Simulation summary

At the r2SCAN level, PtSrGeSi (space group Cmcm, No. 63) shows a convex hull distance ΔE_hull of 0.0 meV per atom, a cohesion energy of 4.87 eV atom⁻¹, a N(E_F) of 0.39 per eV per atom, a bare electronic specific heat coefficient γ of 3.72 mJ/(mol K²), a ρ of 7.68 g/cc and an E_form (SOC) of -0.858 eV atom⁻¹.
At the r2SCAN level, ZrTe (space group P-6m2) shows a convex hull distance ΔE_hull of 0.0 meV per atom, a cohesion energy of 5.02 eV atom⁻¹, a N(E_F) of 0.12 per eV per atom, a bare electronic specific heat coefficient γ of 0.58 mJ/(mol K²), a ρ of 7.49 g/cc and an E_form (SOC) of -1.031 eV atom⁻¹.
According to r2SCAN, Sm₂CoGa₈ intermetallic (space group P4/mmm, No. 123) has a convex hull distance ΔE_hull of 42 meV per atom, a N(E_F) of 0.35 per eV per atom, a bare electronic specific heat coefficient γ of 9.1 mJ/(mol K²) and a ρ of 7.58 g/cc.
According to r2SCAN+rVV10, Sr₂IrGa intermetallic (space group R3m, No. 160) has a convex hull distance ΔE_hull of 0.0 meV per atom, a cohesion energy of 4.10 eV atom⁻¹, a N(E_F) of 0.60 per eV per atom, a bare electronic specific heat coefficient γ of 5.68 mJ/(mol K²), a ρ of 5.60 g/cc and an E_form (SOC) of -0.454 eV atom⁻¹.
At the r2SCAN level, CaMg₃Ag₂ intermetallic (space group P6/mmm, No. 191) shows a convex hull distance ΔE_hull of 34 meV per atom, a cohesion energy of 2.34 eV atom⁻¹, a N(E_F) of 0.41 per eV per atom, a bare electronic specific heat coefficient γ of 5.76 mJ/(mol K²) and a ρ of 3.98 g/cc.
At the r2SCAN level, La8CoCu2 (space group C2/m) shows a convex hull distance ΔE_hull of 53 meV per atom, a cohesion energy of 4.03 eV atom⁻¹, a N(E_F) of 0.98 per eV per atom, a bare electronic specific heat coefficient γ of 25.5 mJ/(mol K²) and a ρ of 6.26 g/cc.
According to r2SCAN, Mg₈AgAl₂ intermetallic (space group Immm, No. 71) has a convex hull distance ΔE_hull of 44 meV per atom, a cohesion energy of 2.17 eV atom⁻¹, a N(E_F) of 0.32 per eV per atom, a bare electronic specific heat coefficient γ of 8.2 mJ/(mol K²) and a ρ of 2.59 g/cc.
According to r2SCAN, La₂Ru₂GaSn intermetallic (space group Cm, No. 8) has a convex hull distance ΔE_hull of 36 meV per atom, a cohesion energy of 5.00 eV atom⁻¹, a N(E_F) of 0.69 per eV per atom, a bare electronic specific heat coefficient γ of 9.72 mJ/(mol K²), a ρ of 8.08 g/cc and an E_form (SOC) of -0.576 eV atom⁻¹.
At the r2SCAN level, Mg6AgAu (space group P-6m2) shows a convex hull distance ΔE_hull of 44 meV per atom, a cohesion energy of 2.31 eV atom⁻¹, a N(E_F) of 0.29 per eV per atom, a bare electronic specific heat coefficient γ of 5.52 mJ/(mol K²), a ρ of 4.84 g/cc and an E_form (SOC) of -0.244 eV atom⁻¹.
According to r2SCAN, CuTa₄Se₈ (copper tantalum selenide) (space group P6₃/mmc, No. 194) has a convex hull distance ΔE_hull of 10 meV per atom, a cohesion energy of 5.16 eV atom⁻¹, a N(E_F) of 0.37 per eV per atom, a bare electronic specific heat coefficient γ of 11.3 mJ/(mol K²), a ρ of 8.71 g/cc and an E_form (SOC) of -0.855 eV atom⁻¹.
According to r2SCAN, NbRhIrZn (space group F-43m) has a convex hull distance ΔE_hull of 72 meV per atom, a cohesion energy of 5.63 eV atom⁻¹, a N(E_F) of 0.62 per eV per atom, a bare electronic specific heat coefficient γ of 5.88 mJ/(mol K²), a ρ of 12.67 g/cc and an E_form (SOC) of -0.508 eV atom⁻¹.
According to r2SCAN, Y₂Au₄Zn₅ intermetallic (space group Fmmm, No. 69) has a convex hull distance ΔE_hull of 24 meV per atom, a cohesion energy of 3.21 eV atom⁻¹, a N(E_F) of 0.27 per eV per atom, a bare electronic specific heat coefficient γ of 6.9 mJ/(mol K²), a ρ of 10.37 g/cc and an E_form (SOC) of -0.569 eV atom⁻¹.
According to r2SCAN+rVV10, SnAs₃Te₆ (space group P2₁/m, No. 11) has a convex hull distance ΔE_hull of 30 meV per atom, a cohesion energy of 2.80 eV atom⁻¹, a N(E_F) of 0.28 per eV per atom, a bare electronic specific heat coefficient γ of 6.7 mJ/(mol K²), a ρ of 6.01 g/cc and an E_form (SOC) of -0.030 eV atom⁻¹.
At the r2SCAN level, Ca₂NiPdSn₄ intermetallic (space group Amm2, No. 38) shows a convex hull distance ΔE_hull of 10 meV per atom, a cohesion energy of 3.82 eV atom⁻¹, a N(E_F) of 0.33 per eV per atom, a bare electronic specific heat coefficient γ of 6.24 mJ/(mol K²), a ρ of 6.65 g/cc and an E_form (SOC) of -0.573 eV atom⁻¹.
According to r2SCAN, MnCoIrSi (manganese cobalt iridium silicide) (space group F-43m, No. 216) has a convex hull distance ΔE_hull of 0.0 meV per atom, a cohesion energy of 5.50 eV atom⁻¹, a N(E_F) of 0.22 per eV per atom, a bare electronic specific heat coefficient γ of 2.08 mJ/(mol K²), a ρ of 11.22 g/cc and an E_form (SOC) of -0.557 eV atom⁻¹.
At the r2SCAN level, Eu₃Rh intermetallic (space group Pnma, No. 62) shows a convex hull distance ΔE_hull of 0.0 meV per atom, a cohesion energy of 3.33 eV atom⁻¹, a N(E_F) of 0.91 per eV per atom, a bare electronic specific heat coefficient γ of 8.56 mJ/(mol K²) and a ρ of 7.52 g/cc.
At the r2SCAN level, Nb2Ru3Sn (space group Cmmm) shows a convex hull distance ΔE_hull of 116 meV per atom, a cohesion energy of 6.07 eV atom⁻¹, a N(E_F) of 0.87 per eV per atom, a bare electronic specific heat coefficient γ of 12.36 mJ/(mol K²), a ρ of 10.52 g/cc and an E_form (SOC) of -0.230 eV atom⁻¹.
According to r2SCAN, Rb6PtSn (space group Amm2) has a convex hull distance ΔE_hull of 47 meV per atom, a cohesion energy of 1.81 eV atom⁻¹, a N(E_F) of 0.58 per eV per atom, a bare electronic specific heat coefficient γ of 11.04 mJ/(mol K²), a ρ of 2.56 g/cc and an E_form (SOC) of -0.120 eV atom⁻¹.
According to r2SCAN, Y2Pt8P (space group Amm2) has a convex hull distance ΔE_hull of 0.0 meV per atom, a cohesion energy of 6.14 eV atom⁻¹, a N(E_F) of 0.38 per eV per atom, a bare electronic specific heat coefficient γ of 9.8 mJ/(mol K²), a ρ of 14.94 g/cc and an E_form (SOC) of -0.917 eV atom⁻¹.
At the r2SCAN level, SrMg₂PtSn intermetallic (space group I4mm, No. 107) shows a convex hull distance ΔE_hull of 106 meV per atom, a cohesion energy of 3.49 eV atom⁻¹, a N(E_F) of 0.52 per eV per atom, a bare electronic specific heat coefficient γ of 6.10 mJ/(mol K²), a ρ of 6.04 g/cc and an E_form (SOC) of -0.647 eV atom⁻¹.
At the r2SCAN level, Ca₂Cu₃Ga intermetallic (space group P6₃/mmc, No. 194) shows a convex hull distance ΔE_hull of 38 meV per atom, a cohesion energy of 3.34 eV atom⁻¹, a N(E_F) of 0.44 per eV per atom, a bare electronic specific heat coefficient γ of 6.24 mJ/(mol K²) and a ρ of 5.33 g/cc.
At the r2SCAN level, Nb12MoAl3 (space group Pmmm) shows a convex hull distance ΔE_hull of 19 meV per atom, a cohesion energy of 6.05 eV atom⁻¹, a N(E_F) of 0.95 per eV per atom, a bare electronic specific heat coefficient γ of 35.8 mJ/(mol K²) and a ρ of 7.68 g/cc.
At the r2SCAN level, K₃Pu₂VS₆ (potassium plutonium vanadium sulfide) (space group C2/m, No. 12) shows a convex hull distance ΔE_hull of 43 meV per atom, a cohesion energy of 4.36 eV atom⁻¹, a N(E_F) of 0.18 per eV per atom, a bare electronic specific heat coefficient γ of 5.2 mJ/(mol K²), a ρ of 4.70 g/cc and an E_form (SOC) of -1.740 eV atom⁻¹.
According to r2SCAN, LiLaTl2 (space group Fm-3m) has a convex hull distance ΔE_hull of 27 meV per atom, a cohesion energy of 2.86 eV atom⁻¹, a N(E_F) of 0.38 per eV per atom, a bare electronic specific heat coefficient γ of 3.60 mJ/(mol K²), a ρ of 8.55 g/cc and an E_form (SOC) of -0.490 eV atom⁻¹.
At the r2SCAN level, ReOs₃ intermetallic (space group P6₃/mmc, No. 194) shows a convex hull distance ΔE_hull of 0.0 meV per atom, a cohesion energy of 8.07 eV atom⁻¹, a N(E_F) of 0.55 per eV per atom, a bare electronic specific heat coefficient γ of 5.16 mJ/(mol K²), a ρ of 22.2 g/cc and an E_form (SOC) of -0.091 eV atom⁻¹.
According to r2SCAN, Ba₃Rh₇Si₂ (barium rhodium silicide) (space group R-3m, No. 166) has a convex hull distance ΔE_hull of 0.0 meV per atom, a cohesion energy of 5.03 eV atom⁻¹, a N(E_F) of 0.53 per eV per atom, a bare electronic specific heat coefficient γ of 15.1 mJ/(mol K²) and a ρ of 8.64 g/cc.
At the r2SCAN level, ScZr₁₄Ti intermetallic (space group Amm2, No. 38) shows a convex hull distance ΔE_hull of 76 meV per atom, a cohesion energy of 5.46 eV atom⁻¹, a N(E_F) of 1.18 per eV per atom, a bare electronic specific heat coefficient γ of 44.5 mJ/(mol K²) and a ρ of 6.16 g/cc.
According to r2SCAN, CoFe₄SiB₂ (space group I4/mcm, No. 140) has a convex hull distance ΔE_hull of 82 meV per atom, a cohesion energy of 5.28 eV atom⁻¹, a N(E_F) of 0.73 per eV per atom, a bare electronic specific heat coefficient γ of 13.76 mJ/(mol K²) and a ρ of 7.11 g/cc.
At the r2SCAN level, RhPd₂Pt₂ intermetallic (space group R-3m, No. 166) shows a convex hull distance ΔE_hull of 29 meV per atom, a cohesion energy of 5.01 eV atom⁻¹, a N(E_F) of 1.42 per eV per atom, a bare electronic specific heat coefficient γ of 16.80 mJ/(mol K²), a ρ of 15.68 g/cc and an E_form (SOC) of -0.008 eV atom⁻¹.
At the r2SCAN level, Sc₂Ni₆Si (scandium nickel silicide) (space group P-3m1, No. 164) shows a convex hull distance ΔE_hull of 45 meV per atom, a cohesion energy of 5.03 eV atom⁻¹, a N(E_F) of 0.48 per eV per atom, a bare electronic specific heat coefficient γ of 10.26 mJ/(mol K²) and a ρ of 6.78 g/cc.
According to r2SCAN, HfPtSi (hafnium platinum silicide) (space group Pnma, No. 62) has a convex hull distance ΔE_hull of 0.0 meV per atom, a cohesion energy of 6.73 eV atom⁻¹, a N(E_F) of 0.07 per eV per atom, a bare electronic specific heat coefficient γ of 0.48 mJ/(mol K²), a ρ of 13.9 g/cc and an E_form (SOC) of -1.153 eV atom⁻¹.
According to r2SCAN, Sr3Ir2Sn2 (space group Pbcm) has a convex hull distance ΔE_hull of 14 meV per atom, a cohesion energy of 4.35 eV atom⁻¹, a N(E_F) of 0.38 per eV per atom, a bare electronic specific heat coefficient γ of 6.23 mJ/(mol K²), a ρ of 7.78 g/cc and an E_form (SOC) of -0.595 eV atom⁻¹.